{"compound": "rock-salt europium monotelluride", "space_group": "Fm-3m", "method": "r2SCAN meta-GGA", "local spin moment on Eu [μB]": 6.86, "experiment": "ordered moment 6.94 μB (NaCl type, for Eu, extrapolated to 0 K)"}